Calculated properties

crystal & space group & case & theory & remark & result \\
\hline
MoAlGe & No. 153 & - & r²SCAN & - & bulk resistivity times mean free path along the axis where the product is largest 23.5 ×10⁻¹⁶ Ω m² \\
LiIrS2 & No. 156 & - & HSE & - & density ρ 6.389 g/cc; mean nearest-neighbour (NN) spacing 2.386 angstrom; a-axis length 3.616 angstrom; c lattice constant 6.042 angstrom; average Li-site bond length (first coordination sphere) 2.382 angstrom \\
tantalum diboride (0001) [P6/mmm]/palladium silicide (0001) [P-62m] interface & - & - & r²SCAN+rVV10 & - & work of separation W_sep 4.58 J m⁻²; shortest interatomic distance across the interface 2.69 angstrom; work function difference (film minus the substrate) 0.338 eV \\
niobium-germanium(110) [Pm-3n]/Y5Ge3(10-10) [P63/mcm] interface & - & - & r²SCAN+rVV10 & - & work of separation W_sep 3.03 J m⁻²; shortest interatomic distance across the interface 2.50 angstrom; work function difference (film minus the substrate) -0.587 eV \\
Cr3O8 & No. 12 & - & r²SCAN+U+rVV10 & - & shear elastic modulus 24.6 GPa; Young's modulus of elasticity 60.4 GPa; Poisson ratio (ν) 0.23; density ρ 3.45 g/cc; bulk modulus 25.6 GPa; A^U 7.3 \\
LiScSe2 & R-3m & - & r²SCAN & - & Li-projected mean phonon frequency 201 cm⁻¹; Sc-projected mean phonon frequency 197 cm⁻¹; Se-projected mean phonon frequency 137 cm⁻¹ \\
Hf2MnCo & No. 123 & - & r²SCAN & - & V/N 15.6 Å^3/atom \\
iron(110) [Im-3m]/phosphorus pentoxide (100) [Pnma] contact & - & - & r²SCAN+rVV10 with HSE06 band edges & this method failed a lab check: a barrier's change between two metals on one substrate & Schottky barrier to the conduction band 0.829 eV; Schottky barrier to the valence band 6.78 eV \\
TiRu2Ge & - & (110) slab, about 8 Å thick, with Sn for the outermost Ge & HSE & - & theoretical energy gap 0.00 eV \\
Cm(CO3)2 & No. 9 & - & r²SCAN & - & E_hull 2 meV/atom; atomisation energy per atom 5.96 eV/atom; density ρ 5.77 g/cc; net magnetisation 6 μB per formula unit; formation energy with SOC -1.951 eV/atom \\
olivine-type CaYGaO4 & - & - & r²SCAN & - & heat of formation -3.10 eV/atom \\
TaNbCo4 & F-43m & - & r²SCAN & - & Vzz(Ta) 0.00 ×10²¹ V/m²; Vzz(Nb) 0.00 ×10²¹ V/m²; Vzz(Co) -3.76 ×10²¹ V/m²; (Vxx − Vyy)/Vzz at the Co site 0.00; magnitude of the Co quadrupole coupling constant 38.2 MHz; highest zero-field quadrupole resonance frequency of the Co nuclei 8.18 MHz \\
Mg3In2S6 & No. 12 & - & HSE & - & heat of formation -1.11 eV/atom \\
Ba2Rh4SnSb3 & P-4m2 & 119Sn Mössbauer spectrum & r²SCAN & - & Sn isomer shift relative to CaSnO3 or SnO2 1.88 mm/s; quadrupole splitting (QS) at the Sn site 1.15 mm/s; Vzz(Sn) -13.8 ×10²¹ V/m²; (Vxx − Vyy)/Vzz at the Sn site 0.00 \\
Ca2P2O7·2H2O & No. 2 & at 300 K & r²SCAN & - & median mean free path Λ of thermal energy carriers 17 nm; thermal-conductivity-weighted median phonon group velocity 3.1 km s⁻¹; median phonon scattering time for heat-carrying modes 4.5 ps \\
CaPd2Cu3 & P6/mmm & - & r²SCAN & - & real part of the dielectric constant at a wavelength of 633 nm -6.6; imaginary part of the dielectric function at 633 nm 13 \\
SrCu2(BO3)2 & I-42m & - & r²SCAN & - & heat of formation -2.10 eV/atom \\
CsTiTe2 & No. 15 & neutral Ti vacancy defect (Vac_Ti), 32-atom cell & r²SCAN+D3(BJ) & - & total magnetic moment per cell 4 μB; maximum spin magnetic moment on a single atom 0.964 μB \\
ikunolite (Bi4S3) & - & - & r²SCAN+rVV10 & - & Bi–S nearest-neighbor distance 2.77 angstrom; minimum Bi–Bi interatomic distance 3.00 angstrom \\
YPd2Ag4 & I4/mmm & - & PET-OMAD-S (machine-learned potential) & - & K0 120 GPa \\
RaCrS2 & - & (001) slab, about 9 Å thick (on the ordered crystal's own axes) & HSEsol & - & maximum spin magnetic moment on a single atom 3.397 μB \\
P-3m1 Sm2O2Se(01-11) on I-42d CuGaS2(101) & - & - & r²SCAN+rVV10 & - & work of separation W_sep 0.570 J m⁻²; shortest interatomic distance across the interface 1.96 angstrom; interface dipole Δ -0.832 eV \\
AlTi4N3(0001) [P63/mmc]/Sr4P2O(001) [I4/mmm] interface & - & - & r²SCAN+rVV10 & this method failed a lab check: work of separation & work of separation W_sep 1.33 J m⁻² \\
MAX-phase niobium gallium carbide & - & +2.4% uniaxial strain along [11-20] & GGA-PBEsol & - & V/N 14.3 Å^3/atom \\